Calculated properties

linear response in r2SCAN predicts that intermetallic SrPtIn3 (space group #107) has a r2SCAN electron-phonon coupling strength of 0.49.